Computed values

Crystal	Symmetry	Case	Functional	Remark	Result
MgZrPd₂	Cmmm	+4.5% biaxial strain in the (100) plane	HSE06	-	density of states within about 0.2 eV of the Fermi energy 0.514 states/eV per atom
Ba₂Mg₃F₁₀	C2/m	H interstitial (Hᵢ), in the growth that favours it most	r²SCAN with HSE06 band edges	-	formation energy with the Fermi level at midgap 1.18 eV
KCoSbF₆	P3	-	r²SCAN+U	-	convex hull distance ΔE_hull 77 meV/atom; density ρ 4.14 g/cm^3; DFT+SOC formation energy -2.542 eV/atom
BiGaRuO₆	P4₂nm	-	r2SCAN	-	Vzz at the Bi nucleus 17.2 ×10²¹ V/m²; asymmetry parameter η of the Bi EFG tensor 0.09; Bi quadrupolar coupling magnitude 175 MHz; Bi NQR frequency ν_NQR (highest line) 29.2 MHz; Vzz at the Ga nucleus -3.16 ×10²¹ V/m²; asymmetry parameter η of the Ga EFG tensor 0.11
Ca₅Cu₂Rh₂O₁₂	P1	-	r2SCAN	-	spin polarization at EF 71 %
Sc₄Pd₂In₅	P2/m	-	r2SCAN	-	average atomic basin volume of scandium from Bader analysis 12.1 Å3; average atomic basin volume of palladium from Bader analysis 23.4 Å3; average atomic basin volume of indium from Bader analysis 27.9 Å3
Bi2ZnZrO6	R3	N on O's site, site 9b at 0.1 0.73 0.28	r²SCAN with HSE06 band edges	-	300 K emission peak width (FWHM) for capture of a CBM electron by the 0 charge state 0.56 eV
Ta₂ZrTiSi₂	C2/m	-	vdW-DF2	-	V/N 18 Å³/atom
MgCd₂Zn₃Te₆	P3m1	-	HSE06	-	lowest zone-center optical phonon frequency (negative if imaginary) 21.67 cm^-1
Y₂RuPt	P4/mmm	-	r2SCAN	-	V/N 20 Å³/atom
C₁₂H₁₈Cl₂N₂O₂	P1̄	-	r²SCAN+rVV10	-	G-modulus 6.0 GPa; elastic modulus (E) 15.7 GPa; Poisson's ratio (μ) 0.32; density ρ 1.45 g/cm^3; bulk modulus 13.6 GPa; universal anisotropy index (5G_V/GR + KV/KR − 6) 3.4
amorphous (Ta₂O₅)₀.₆₈(Nb₂O₅)₀.₁₈(Al₂O₃)₀.₁₄	-	-	r²SCAN+rVV10	a learned potential made the glass; this method failed its lab check; its conductivities tend to be low	Allen–Feldman thermal conductivity κAF at 300 K 0.713 W/(m·K); thermal diffusivity (300 K) 0.321 mm²/s
ZnGa2O4	Imma	electrons	r²SCAN with spin–orbit coupling	-	thermoelectric power (TEP) at 600 K with doping of 1e+18 per cubic centimetre -408 μV/K; thermoelectric power (TEP) at 600 K with doping of 1e+19 per cubic centimetre -217 μV/K; thermoelectric power (TEP) at 600 K with doping of 1e+20 per cubic centimetre -72 μV/K
WRu2Ni	I4/mmm	-	HSE06	-	lowest zone-center optical phonon frequency (negative if imaginary) 130.3 cm^-1
ZrOS	P213	N on S's site	r²SCAN with HSE06 band edges	-	0–0 transition energy for electron capture starting from charge state 0 2.72 eV; reorganization energy for electron capture by the q = 0 defect 0.95 eV; average phonon energy ⟨ħω⟩ for electron trapping at a defect of charge 0 39 meV; lower bound on the HR factor for electron capture at charge 0 24.3; vertical emission energy for radiative electron capture by the 0 state 1.77 eV
Fr₅HF₄	I4/m	-	HSE06	-	theoretical direct band gap 4.452 eV